{"formula": "Na2UO4", "sg": "Cmmm", "xc": "HSE06", "HSE06 bulk modulus [GPa]": 44, "shear modulus calculated with the HSE06 hybrid functional [GPa]": 26, "modulus of elasticity (HSE06) [GPa]": 66}
{"formula": "Ca₂MgMoO₆", "sg": "P2₁/c", "xc": "HSE06", "HSE06 bulk modulus [GPa]": 147, "shear modulus calculated with the HSE06 hybrid functional [GPa]": 85, "modulus of elasticity (HSE06) [GPa]": 214}
{"formula": "corundum (aluminium oxide)", "xc": "HSE06", "HSE06 bulk modulus [GPa]": 258, "shear modulus calculated with the HSE06 hybrid functional [GPa]": 164, "modulus of elasticity (HSE06) [GPa]": 406, "measured": "bulk modulus = 253 GPa (corundum, isothermal, ruby, powder XRD), shear modulus = 163 GPa (ceramic, pore-free), Young's modulus = 400 GPa (rhombohedral, ceramic, 293 K)"}
{"formula": "CdSb", "sg": "Pbca", "xc": "HSE06", "HSE06 bulk modulus [GPa]": 45, "shear modulus calculated with the HSE06 hybrid functional [GPa]": 23, "modulus of elasticity (HSE06) [GPa]": 58}